Simulation summary

RbTlCdCl6 [P312, no. 149] by r2SCAN+rVV10 -> cell volume (9 atoms) 280.6 Å³
SrHf4S8 [C2/m] by r2SCAN+rVV10 -> cell volume (26 atoms) 647.4 Å³
GeSb2SeTe3 [Imm2, no. 44] by PET-OMat-S (machine-learned potential) -> cell volume 446.2 Å³, number of atoms in the cell 14
bismuth tellurochloride [P6_3mc, no. 186] by LDA -> cell volume (6 atoms) 186.9 Å³
AuIn3 [P6_3/mmc, no. 194] by GGA-PBEsol -> cell volume (Z = 2) 186.1 Å³
Ag3AuCd2O8 [P-1, no. 2] by r²SCAN -> cell volume (14 atoms) 175.2 Å³, volume per atom 12.52 Å³
In2SbN [P-4m2, no. 115] by PET-OMAD-S (machine-learned potential) -> cell volume 94.47 Å³, number of atoms in the cell 4
CuGa2Te4 [Fmm2, no. 42] by r2SCAN+rVV10 -> cell volume 803.4 Å³, number of formula units Z 4